Computed values

| Compound | Space group | Theory | Result |
|---|---|---|---|
| ordered In2Al0.5Ga2.5As4Bi | C2 | optPBE-vdW | volume of the unit cell (40 atoms) 1130 Å³; volume per atom 28.26 Å³ |
| BeCu3 | Fm-3m | r2SCAN | volume of the unit cell 170.7 Å³; number of atoms in the cell 16 |
| AlRe2 | I4/mmm | revPBE+D3 | volume of the unit cell (6 atoms) 83.64 Å³ |
| NiZr2N | Cmcm | r2SCAN | volume of the unit cell 231.5 Å³; number of atoms in the cell 16; volume per atom 14.47 Å³ |
| ScTbS3 | Pnma | r2SCAN | volume of the unit cell 427.0 Å³; number of formula units Z 4 |
| WS4 | Pc | r2SCAN+rVV10 | volume of the unit cell (20 atoms) 556.0 Å³ |
| Mo5Lu | P4/mmm | PET-OMAD-S (machine-learned potential) | volume of the unit cell 99.37 Å³; number of atoms in the cell 6; volume per atom 16.56 Å³ |
| AuCu3-type YTl3 | Pm-3m | PBEsol | volume of the unit cell 101.2 Å³; number of formula units Z 1 |
| Au11Sr3 | Immm | r2SCAN | volume of the unit cell 624.1 Å³; number of formula units Z 2 |
| CdNa3F6 | R-3 | r2SCAN | volume of the unit cell (hexagonal axes) 872.4 Å³; number of formula units Z 6 |
| CrBaTeO6 | C2 | r2SCAN+U | volume of the unit cell (Z = 2) 265.9 Å³ |
| Y2SiTe | R-3m | r2SCAN | volume of the unit cell (hexagonal axes, 12 atoms) 331.2 Å³; volume per atom 27.60 Å³ |
| ScLa3O6 | Cmc2_1 | r2SCAN | volume of the unit cell (Z = 4) 652.0 Å³ |
| ReAg3O5 | R-3 | r2SCAN | volume of the unit cell (hexagonal axes) 910.4 Å³; number of formula units Z 6 |
| Fe7Hf2 | C2/m | PET-OMat-S (machine-learned potential) | volume of the unit cell 238.6 Å³; number of formula units Z 2 |
| CdSr2O3 | Immm | SCAN+rVV10 | volume of the unit cell (12 atoms) 187.0 Å³ |
| SrAuBi | F-43m | r2SCAN | volume of the unit cell 363.4 Å³; number of atoms in the cell 12; volume per atom 30.28 Å³ |
| Ba5Ag4Zn | P4/mmm | r2SCAN | volume of the unit cell (10 atoms) 339.6 Å³ |
| B2 AgMg | Pm-3m | r2SCAN | volume of the unit cell 36.09 Å³; number of formula units Z 1; volume per atom 18.04 Å³ |
| TiAl2CaO6 | R32 | rigid-ion Morse (force field) | volume of the unit cell (hexagonal axes, 30 atoms) 301.4 Å³ |
| CaCu3Pt4O12 | Im-3 | MACE-MPA-0 (machine-learned potential) | volume of the unit cell 441.5 Å³; number of formula units Z 2; volume per atom 11.04 Å³ |
| GaIn3Pd12 | P4/mmm | r2SCAN | volume of the unit cell 250.6 Å³; number of formula units Z 1; volume per atom 15.66 Å³ |
| Zr3Co5Si | P-3m1 | PBEsol | volume of the unit cell 239.6 Å³; number of atoms in the cell 18; volume per atom 13.31 Å³ |
| CaRh6As3Te | P-6m2 | PBEsol | volume of the unit cell 176.0 Å³; number of formula units Z 1; volume per atom 16.00 Å³ |
| MgPd2Au | C2/m | HSE06 | volume of the unit cell 127.5 Å³; number of formula units Z 2 |
| CuHgAuSiS4 | I-4 | r2SCAN | volume of the unit cell 328.0 Å³; number of formula units Z 2 |
| Co3MnSc2 | P-3m1 | SevenNet-l3i5 (machine-learned potential) | volume of the unit cell (6 atoms) 82.62 Å³; volume per atom 13.77 Å³ |
| Sn3Te4 | Pm-3m | r2SCAN | volume of the unit cell 232.3 Å³; number of formula units Z 1 |
| BaS2 | I4/mmm | r2SCAN | volume of the unit cell 173.5 Å³; number of atoms in the cell 6 |
| InHgCl | F-43m | HSE06 | volume of the unit cell (Z = 4) 407.1 Å³ |
| AlCuNiTi | F-43m | HSE12s | volume of the unit cell 206.6 Å³; number of atoms in the cell 16; volume per atom 12.91 Å³ |
| AlB3N4 | P-4m2 | PBEsol | volume of the unit cell (8 atoms) 55.20 Å³ |